Simulation summary

## Li-In compound Li3In2 (R-3m), strained +1.5% in shear between [1-100] and [0001]
PET-OMAD-S (machine-learned potential) results
energy relative to the unstrained cell: 0.250 meV/atom
shear stress: 0.295 GPa